Computed values

formula; symmetry; method; remark; result
FrVS₂ (francium vanadium sulfide); C2/c; r²SCAN+rVV10 shifted to the HSE06 gap; -; "refractive index in the long-wavelength limit 2.25; ε_inf 5.06; real refractive index (589 nm) 2.43; long-wavelength birefringence 0.558; Δn at 589 nm 0.705; absorption threshold for vertical transitions at α = 1 μm⁻¹ 1.79 eV"
NaSn(HPO₄)F; Pnma; r²SCAN+rVV10; elastically unstable; "elastic constant C44 8.1 GPa; elastic constant C55 28.3 GPa; elastic constant C66 -11.1 GPa"
Ta₃Nb₂C₅ (tantalum niobium carbide); Immm; r2SCAN meta-GGA; -; DOS within ~0.4 eV of EF 0.330 states/eV per atom
intermetallic CaPtIn₂; Cmcm; DFT (PBEsol); -; cell volume per atom 22 Å³/atom